First-principles data

Al3Sb4Y (No. 25) was studied in PET-MAD-S 1.6 (machine-learned potential), where its conventional cell volume equals 242.2 Å³, its number of formula units Z equals 1 and its volume per atom equals 30.28 Å³.
BMo2Sn (No. 160) was studied in GGA-PBEsol, where its conventional cell volume (hexagonal axes) equals 176.2 Å³, its number of atoms in the cell equals 12 and its volume per atom equals 14.68 Å³.
ordered Cs0.5Rb0.5O (No. 15) was studied in r²SCAN, where its conventional cell volume equals 389.5 Å³ and its number of atoms in the cell equals 16.
AuInTi (No. 216) was studied in WC, where its conventional cell volume (12 atoms) equals 245.0 Å³.
Within r²SCAN, GaIn4Sb5 (No. 44) is found to have a conventional cell volume of 677.5 Å³ and a number of formula units Z of 2.
Fe2Si3 (No. 123) was studied in r2SCAN+rVV10, where its conventional cell volume equals 56.70 Å³ and its number of formula units Z equals 1.
Within r²SCAN, CHf2N (No. 47) is found to have a conventional cell volume (Z = 1) of 47.80 Å³.
Within GGA-PBEsol, C2MoSi (No. 156) is found to have a conventional cell volume of 90.83 Å³ and a number of atoms in the cell of 8.
Within r2SCAN+U, Ni2O5Zr (No. 63) is found to have a conventional cell volume (32 atoms) of 370.9 Å³.
Within r²SCAN, CaCr6Ge6 (Amm2) is found to have a conventional cell volume (Z = 2) of 416.5 Å³ and a volume per atom of 16.02 Å³.
CdHgTe2 (No. 160) was studied in GGA-PBEsol, where its conventional cell volume (hexagonal axes) equals 824.3 Å³, its number of formula units Z equals 6 and its volume per atom equals 34.34 Å³.
Within TM, P2PbSe6Sn2 (No. 147) (remark: doubtful: the cell isn't fully relaxed) is found to have a conventional cell volume of 300.6 Å³ and a number of atoms in the cell of 11.
Within r²SCAN, SnHfO3 (R3m) is found to have a conventional cell volume (hexagonal axes) of 215.6 Å³, a number of formula units Z of 3 and a volume per atom of 14.38 Å³.
B2Pt3Rb (No. 191) was studied in GGA-PBE, where its conventional cell volume equals 92.10 Å³, its number of formula units Z equals 1 and its volume per atom equals 15.35 Å³.
Within GGA-PBEsol, Ta2O5 (Pmm2) is found to have a conventional cell volume of 173.6 Å³, a number of atoms in the cell of 14 and a volume per atom of 12.40 Å³.
Within rVV10, BrC3F3N2S3 (No. 11) is found to have a conventional cell volume (Z = 2) of 424.2 Å³.
Within HSE, ordered Cd0.75Hg0.25Te (No. 42) is found to have a conventional cell volume of 1131 Å³ and a number of atoms in the cell of 32.
AuClCsF2 (No. 12) was studied in PET-MAD-S 1.6 (machine-learned potential), where its conventional cell volume (20 atoms) equals 539.1 Å³.
Within SG4, GaLiMgO3 (No. 44) is found to have a conventional cell volume (Z = 2) of 106.4 Å³.
Within r²SCAN, B6Co21Sn2 (No. 225) is found to have a conventional cell volume of 1162 Å³, a number of formula units Z of 4 and a volume per atom of 10.02 Å³.
Within HSE06+D3, AlN (aluminum nitride) is found to have a conventional cell volume (Z = 2) of 40.52 Å³.
Ca6F24Pd5Rh (No. 69) was studied in HSE, where its conventional cell volume (Z = 4) equals 1964 Å³.
CoNiO3 (No. 148) was studied in r²SCAN, where its conventional cell volume (hexagonal axes) equals 261.9 Å³, its number of atoms in the cell equals 30 and its volume per atom equals 8.730 Å³.
Al2As3Ga4P3 (No. 1) was studied in GGA-PBE, where its conventional cell volume equals 268.7 Å³ and its number of formula units Z equals 1.
CuZn3 (I4/mmm) was studied in r²SCAN, where its conventional cell volume equals 104.7 Å³ and its number of atoms in the cell equals 8.
Within DFT-LDA, SnSeTe (P3m1) is found to have a conventional cell volume of 78.31 Å³ and a number of atoms in the cell of 3.
Within r²SCAN, GaNa2Pt3 (No. 166) is found to have a conventional cell volume (hexagonal axes, Z = 3) of 312.3 Å³ and a volume per atom of 17.35 Å³.
PtRh (No. 141) was studied in r²SCAN, where its conventional cell volume equals 116.0 Å³, its number of atoms in the cell equals 8 and its volume per atom equals 14.50 Å³.
Within SevenNet-0 (machine-learned potential), Cd3Mg2ZnS4Se2 (P3m1) is found to have a conventional cell volume (12 atoms) of 304.8 Å³.
Within GGA-PBEsol, rock-salt zirconium nitride (No. 225) is found to have a conventional cell volume (8 atoms) of 94.46 Å³ and a volume per atom of 11.81 Å³.
Within rev-vdW-DF2, CGeInV (No. 160) is found to have a conventional cell volume (hexagonal axes, Z = 3) of 188.3 Å³ and a volume per atom of 15.69 Å³.
Hg4SSeTe2 (P4/mmm) was studied in SevenNet-l3i5 (machine-learned potential), where its conventional cell volume equals 211.5 Å³ and its number of formula units Z equals 1.